| Formula | Space group | Functional | N(E$_{F}$) including spin-orbit coupling [per eV per atom] |
|---|---|---|---|
| Hf$_{5}$Rh$_{4}$Pd | No. 123 | r2SCAN meta-GGA | 0.71 |